DFT results

Crystal  Space group  Method  Remark  Result
TiTaC2  Pmm2, #25  PET-OMAD-S (machine-learned potential)  -  unit-cell volume (4 atoms) 43.70 Å³; volume per atom 10.92 Å³
CaPdTe  F-43m, #216  MS1  -  unit-cell volume (12 atoms) 293.3 Å³; volume per atom 24.44 Å³
LiSr4B3N6  Im-3m, #229  r²SCAN+SOC  -  unit-cell volume 412.7 Å³; number of atoms in the cell 28
PdPt3In4  Im-3m, #229  DFT (PBEsol)  -  unit-cell volume 277.7 Å³; number of formula units Z 2
LaWF6  Fm-3m, #225  DFT (PBEsol)  -  unit-cell volume (Z = 4) 658.5 Å³
Zr4Cr  R-3m  HSE06 hybrid DFT  -  unit-cell volume (hexagonal axes) 307.8 Å³; number of formula units Z 3
CaAl2O4 (monocalcium aluminate)  P2_1, #4  r2SCAN meta-GGA  -  unit-cell volume 357.0 Å³; number of atoms in the cell 28
HfZn7  Fm-3m, #225  r2SCAN meta-GGA  -  unit-cell volume 501.6 Å³; number of formula units Z 4
V9Mo2  C2/m  r2SCAN meta-GGA  -  unit-cell volume 301.3 Å³; number of formula units Z 2
CsSc18C9  P-31m, #162  DFT (PBEsol)  -  unit-cell volume 608.2 Å³; number of formula units Z 1; volume per atom 21.72 Å³
Ta3Mo2Rh  P4/mmm, #123  rev-vdW-DF2  -  unit-cell volume 98.51 Å³; number of formula units Z 1
TiSnS4  P-3m1, #164  optB86b-vdW  -  unit-cell volume (Z = 1) 126.2 Å³; volume per atom 21.04 Å³
MgZnSi  P-6m2  PET-MAD-S 1.6 (machine-learned potential)  doubtful: it relaxed to a cell whose proportions differ from the given one's by over 8%  unit-cell volume 161.7 Å³; number of atoms in the cell 9
ScPb2NbO6  P4/mmm  DFT (PBEsol)  -  unit-cell volume (Z = 1) 132.9 Å³
Fe5Pt  Cmmm, #65  r2SCAN meta-GGA  -  unit-cell volume 150.6 Å³; number of atoms in the cell 12
LuAuIn  P-62m, #189  r2SCAN meta-GGA  -  unit-cell volume (Z = 3) 196.0 Å³
Al2Ga2P3As  Amm2, #38  DFT-LDA  -  unit-cell volume 330.0 Å³; number of formula units Z 2
Ti6Be2BC6  R-3m, #166  DFT (PBEsol)  -  unit-cell volume (hexagonal axes) 424.3 Å³; number of atoms in the cell 45
MnFePd2  P4/mmm, #123  r2SCAN meta-GGA  -  unit-cell volume (4 atoms) 57.64 Å³
RbBa2ReN4  Pmn2_1, #31  r2SCAN meta-GGA  -  unit-cell volume (Z = 2) 327.7 Å³; volume per atom 20.48 Å³
CdPb2SeTe2  I-4m2, #119  DFT (PBEsol)  -  unit-cell volume 476.8 Å³; number of formula units Z 2
LaSc2FeO6  R32, #155  DFT (PBE)  -  unit-cell volume (hexagonal axes, 30 atoms) 384.5 Å³
Ba7SrLa16Cu4Pt4O40  C2/m, #12  r²SCAN+U  -  unit-cell volume 2226 Å³; number of formula units Z 2
calcite-type iron borate  R-3c, #167  r2SCAN meta-GGA  -  unit-cell volume (hexagonal axes, 30 atoms) 268.2 Å³